formula; symmetry; theory; result
monoclinic CaMgAg₂Au₃; C2, #5; HSE; "unit cell volume 278.1 Å³; number of formula units Z 2"
YScRuIn; P4mm; r²SCAN; unit cell volume (4 atoms) 84.84 Å³
trigonal Co₁₁Pd₃; P3m1, #156; MACE-MPA-0 (machine-learned potential); "unit cell volume (14 atoms) 168.4 Å³; volume per atom 12.03 Å³"
tetragonal Hf₄ZrC₅; I4/mmm, #139; r²SCAN; "unit cell volume 252.2 Å³; number of formula units Z 2; volume per atom 12.61 Å³"
rhombohedral RuNi; R-3m, #166; r²SCAN; "unit cell volume (hexagonal axes) 73.22 Å³; number of formula units Z 3"
rhombohedral CsHf₅Zr₄N₁₀; R-3m, #166; r²SCAN; "unit cell volume (hexagonal axes) 771.0 Å³; number of atoms in the cell 60; volume per atom 12.85 Å³"
trigonal Ba₂Mg₄Cu₁₁; P-3m1, #164; r²SCAN; unit cell volume (17 atoms) 350.4 Å³
tetragonal TiFeCo₄Si₂; P4/mmm, #123; r²SCAN; "unit cell volume 90.64 Å³; number of formula units Z 1"